SrMg3Ga (Cmcm) was studied in PET-MAD-S 1.6 (machine-learned potential) (remark: doubtful: the cell and its end members may not have kept one structure), where its mixing energy relative to SrGa4 and SrMg4 in the I4/mmm structure equals -78.16 meV atom⁻¹.
Within r2SCAN, Ca3Cu2Zn9 (Immm) is found to have a Ca 3d projected DOS at the Fermi level (states/eV per Ca atom) of 0.52, a Cu 3d projected DOS at the Fermi level (states/eV per Cu atom) of 0.075 and a Zn 3d projected DOS at the Fermi level (states/eV per Zn atom) of 0.006.
A randomly mixed alloy of ScCoxPt1−xSi (x = 0.5) (Pnma) was studied in r2SCAN, where its average Co–Si nearest-neighbor distance equals 2.36 angstrom and its average Pt–Si nearest-neighbor distance equals 2.48 angstrom.
Within r2SCAN+rVV10, Ac2GeCl2 (P-3m1) (absolute temperature 300 K) is found to have a frequency at 50% cumulative lattice thermal conductivity for 100 nm grains of 46 1/cm and a frequency at 90% cumulative lattice thermal conductivity for 100 nm grains of 117 1/cm.
Li2MgBr4 (Cmmm) was studied in PET-OMat-S (machine-learned potential), where its formation energy per atom equals -1.65 eV/atom.
Ba2Ca3Si2N6 (C2/c) was studied in r2SCAN+U ΔSCF, scaled to measurement, where its estimated position of the lowest-energy 4f–5d absorption of trivalent cerium equals 1.66 eV.
Within r2SCAN+U, Sr2LaMoO6 (P21/c) is found to have an n-type DOS effective mass of 2.4 m_e, a conduction-band effective DOS at room temperature of 9.4e+19 cm⁻³, a separation between the lowest conduction band and the next one of the same spin of 0.02 eV, a hole effective mass of 6.4 m_e, a DOS effective mass m*_DOS (holes) of 8.9 m_e and a valence band effective density of states Nv at room temperature of 6.6e+20 cm⁻³.
Within SOGGA, monoclinic AlNbO4 (C2/m) is found to have a cell volume per atom of 11.7 Å³ per atom.
Ba2Ag15Ga2 (R-3m) was studied in r2SCAN, where its worst-axis resistivity scaling figure of merit ρ0 × λ equals 22.9 ×10⁻¹⁶ Ω m².
RaPH (R3m) was studied in r2SCAN+rVV10, where its root-mean-square displacement of Ra along one axis at 0 K equals 0.038 angstrom, its root-mean-square displacement of P along one axis at 0 K equals 0.061 angstrom and its root-mean-square displacement of H along one axis at 0 K equals 0.164 angstrom.
Within PET-MAD-S 1.6 (machine-learned potential), strontium disilicide (P63mc) (remark: without LO-TO splitting) is found to have an ω_max(Γ) of 408 1/cm.
Within r2SCAN, ordered Nb2In0.5Ga0.5B (P-6m2) is found to have an average Bader volume per Nb atom of 14.6 Å3, an average Bader volume per In atom of 23.6 Å3, an average Bader volume per Ga atom of 20.1 Å3 and an average Bader volume per B atom of 12.1 Å3.
Within rMS-RPBEl, TaAsO5 (P4/n) (remark: doubtful) is found to have a direction-averaged hole mass mh (harmonic mean) of 2.729 m_e.
Ga3AlP4 (I-42m) was studied in r2SCAN, where its magnetization M equals 0.00 μB per atom.
Tl2CeO2F2 (I4/mmm) was studied in HSE06, where its computed minimum direct energy gap equals 3.75 eV, its computed energy gap including spin-orbit interaction equals 3.41 eV and its computed direct band gap with SOC equals 3.68 eV.
Within r2SCAN, Au2ZrSn (P4/mmm) is found to have a shortest Au–Au distance of 3.01 angstrom and a nearest-neighbour bond length d(Zr–Sn) of 3.01 angstrom.
Tl2AgMoCl6 (R-3m) was studied in r2SCAN+U+rVV10, where its Tl 6s PDOS per atom integrated over occupied states equals 2.0, its VBM-referenced center of mass of the occupied Tl 6s partial DOS equals -3.65 eV, its Tl 6p PDOS per atom integrated over occupied states equals 0.7, its Ag 4d PDOS per atom integrated over occupied states equals 9.9, its VBM-referenced center of mass of the occupied Ag 4d partial DOS equals -1.86 eV and its Mo 4d PDOS per atom integrated over occupied states equals 4.6.
Within r2SCAN, La3Y2Ir2 (C2/m) is found to have a hyperbolic window width of 0.00 eV and an average interband dielectric loss factor ε″ over the 800–2500 nm band of 42.
Within r2SCAN+rVV10, ordered KIn0.5Ga0.5Br2 (P2/m) is found to have an n-type DOS effective mass of 0.49 m_e, a conduction-band effective DOS at room temperature of 8.5e+18 cm⁻³, an energy of the next conduction band above the lowest one of 0.67 eV, a hole effective mass of 4.1 m_e, a DOS effective mass m*_DOS (holes) of 7.9 m_e and a valence band effective density of states Nv at room temperature of 5.6e+20 cm⁻³.
Y-site Gd in a-O-Y (40 at.% Y, balance O) (site-averaged) was studied in HSE06 (remark: this method missed its lab check; a learned potential made the glass), where its vertical level position in the gap measured from EV, charge change +1 to 0 equals 2.27 eV and its vertical (Franck–Condon) +1 → 0 transition level below the CBM equals 2.90 eV.
LiFeF3 (P21/m) was studied in HSE06, where its computed band gap equals 3.74 eV.
Y6Ge2AsTe3 (C2/m) was studied in r2SCAN+rVV10, where its rigidity modulus equals 46.6 GPa, its Young's modulus equals 114 GPa, its transverse contraction ratio equals 0.23, its mass per unit volume equals 5.79 g/cm3, its bulk modulus B equals 70.0 GPa and its universal anisotropy index (5G_V/GR + KV/KR − 6) equals 0.69.
Within HSE06, Ta-site W in Ta9VO25 (I-4) (site 2a: 0 0 0) (remark: further charges may be stable) is found to have a (+/0) thermodynamic transition level above the valence band edge of 3.11 eV and a (+/0) thermodynamic transition level below the conduction band edge of 0.94 eV.
Within r2SCAN, Ti2CoNi (P4/mmm) is found to have a Ti 3d projected DOS at the Fermi level (states/eV per Ti atom) of 0.99, a Co 3d projected DOS at the Fermi level (states/eV per Co atom) of 0.21 and a Ni 3d projected DOS at the Fermi level (states/eV per Ni atom) of 0.59.
HfVRh6 (P4/mmm) was studied in r2SCAN, where its density of states at the Fermi energy including spin-orbit interaction equals 0.60 per eV per atom and its cohesive energy with SOC equals 5.86 eV/atom.
Within PBEsol, KGaSnS4 (I-4) (biaxial ε∥ = -0.75%, (001) plane) is found to have a minimum optical phonon frequency ω_min at the Γ point (imaginary modes negative) of 65.65 1/cm, a one-third of the trace of the high-frequency dielectric tensor of 4.906, a polarization-averaged long-wavelength refractive index of 2.215 and a ne − no of -0.047.
Within PBEsol, Au2CuSn (P4/mmm) is found to have a bulk modulus B of 130 GPa.
Within diffusion Monte Carlo on cohesion (with LDA's fixed nodes, against r2SCAN), spinel Y2MgS4 (Fd-3m) is found to have a cohesive energy correction ΔE_coh from diffusion quantum Monte Carlo of 0.03 eV/atom.
NaAgOsCl6 (P-31c) was studied in r2SCAN, where its main component Vzz of the EFG tensor at Na equals 0.32 ×10²¹ V/m², its absolute value of eQV_zz/h at the sodium nucleus equals 0.796 MHz and its max. NQR freq. (Na) equals 0.398 MHz.
Zr2FeIr (P4/mmm) was studied in r2SCAN, where its nearest-neighbour bond length d(Zr–Fe) equals 2.82 angstrom and its nearest-neighbour bond length d(Zr–Ir) equals 2.82 angstrom.
C20H14N4O4 (P-1) was studied in r2SCAN+rVV10, where its elastic stiffness C11 equals 15.6 GPa, its elastic stiffness C12 equals 10.5 GPa, its elastic stiffness C13 equals 8.8 GPa, its elastic stiffness C22 equals 34.8 GPa, its elastic stiffness C23 equals 20.5 GPa and its elastic stiffness C33 equals 20.6 GPa.
Within r2SCAN+SOC, barium tetrahydroaluminate (R-3m) is found to have a spin splitting ΔEVB of 0.00 meV, a spin-splitting parameter α of the valence band of 0.00 eV Å, a spin splitting ΔCB of 0.00 meV and a coefficient α of the linear-in-k spin splitting in the conduction band of 0.00 eV Å.